Calculated properties

Y6MnSn2 [P-62m]; r²SCAN with spin–orbit coupling; magnetic anisotropy constant K 0.073 MJ/m³; magnetocrystalline anisotropy energy 0.12 meV per magnetic atom
orthorhombic CdGaCl$_{3}$ [Pnma]; r²SCAN+rVV10; occupied Cl 3p band centre relative to the VBM -2.82 eV
orthorhombic Ba$_{2}$Au$_{3}$Cu [Fmmm], neutral barium vacancy (next to 10 Au and 2 Cu), 36-atom cell, from the pure elements; r²SCAN; defect formation energy 3.18 eV
monoclinic CuP$_{2}$O$_{6}$ [C2/c]; r²SCAN shifted to the HSE06 gap; refractive index n for 589 nm light polarised at 7° to the c axis 1.48; refractive index along the b axis at 589 nm 1.57; refractive index at 589 nm nearly normal to the bc plane 1.60